{"compound": "HScSn", "space_group": "P6̄m2, no. 187", "method": "r²SCAN", "permittivity at 633 nm (ε1)": 7.4, "permittivity at 633 nm (ε2)": 17}
{"compound": "Cr₂NiO₄", "space_group": "Ima2, no. 46", "system": "at 600 K", "method": "r2SCAN+U", "frequency below which heat is carried (50%) [cm-1]": 97, "frequency below which heat is carried (90%) [cm-1]": 290}
{"compound": "Y2Cr2C3", "space_group": "C2/m", "method": "r²SCAN", "mean phonon frequency (Y) [cm-1]": 166, "mean phonon frequency (Cr) [cm-1]": 294, "mean phonon frequency (C) [cm-1]": 493}
{"compound": "P63/mmc Hf(0001) on Pnma ZrGe(110)", "method": "r2SCAN+rVV10", "work of separation [J/m²]": 3.06, "shortest distance across [Å]": 2.70, "contact potential [eV]": 0.921}
{"compound": "P63/mmc Mg(0001) on Im-3 IrAs3(100)", "method": "r2SCAN+rVV10", "shortest distance across [Å]": 2.56, "interface dipole [eV]": -1.51}
{"compound": "hexagonal Laves phase HoOs₂", "method": "r²SCAN", "mean Bader basin volume (Ho) [Å³]": 14.3, "mean Bader basin volume (Os) [Å³]": 19.3}
{"compound": "BaCa₂O₅Rh", "space_group": "Immm, no. 71", "method": "HSE", "sizes of the largest moments within atomic spheres (Rh) [μB]": 0.51, "sizes of the largest moments within atomic spheres (O) [μB]": 0.26}
{"compound": "Cl₂Cs₂H₂Sr", "space_group": "I4/mmm, no. 139", "method": "r2SCAN+rVV10", "energy above hull [meV/atom]": 74, "cohesive energy [eV/atom]": 3.10, "density [g/cm³]": 3.37}
{"compound": "Zr4O", "space_group": "R-3", "system": "(0001) surface, ending in 3 Zr over O, 3 Zr and O", "method": "r²SCAN", "surface energy [J/m²]": 1.99}
{"compound": "Al₃CoY", "space_group": "Pnma, no. 62", "method": "r²SCAN", "interband ε2 (0.5 eV)": 59, "interband ε2 (0.75 eV)": 52, "interband ε2 (1 eV)": 36, "interband ε2 (1.25 eV)": 23, "interband ε2 (1.5 eV)": 16, "interband ε2 (2 eV)": 13}
{"compound": "sarcopside-type Ni₃O₈P₂", "system": "neutral O-site vacancy", "method": "r2SCAN+U", "change of the net moment by a vacancy [μB]": 0.00}
{"compound": "perovskite F₃KNi", "space_group": "Pm3̄m, no. 221", "system": "at 300 K", "method": "r2SCAN+U", "frequency below which heat is carried in 100 nm grains (50%) [cm-1]": 112, "frequency below which heat is carried in 100 nm grains (90%) [cm-1]": 258}
{"compound": "CsAgHgSe2", "space_group": "I-4m2", "method": "r²SCAN", "electron effective mass [electron masses]": 0.15}
{"compound": "BaPtSi", "space_group": "P2₁3, no. 198", "method": "r²SCAN", "mean linear thermal expansion (1000 K) [ppm/K]": 9.3, "mean linear thermal expansion (1300 K) [ppm/K]": 9.3}
{"compound": "Ta3P", "space_group": "P42/n", "system": "(100) surface, ending in TaP over Ta", "method": "r²SCAN", "surface energy [J/m²]": 2.81}
{"compound": "amorphous Al₂₂.₆Zr₁₁.₅Hf₃O₆₂.₉", "method": "r2SCAN+rVV10", "remark": "a learned potential made the glass; this method failed its lab check; its conductivities tend to be low", "Allen-Feldman thermal conductivity (600 K) [W/(m K)]": 1.35}